{"formula": "Hf-Cu-Al compound HfCuAl2", "sg": "Cmcm", "xc": "r2SCAN meta-GGA", "ρλ along the worst axis [×10⁻¹⁶ Ω m²]": 19.0}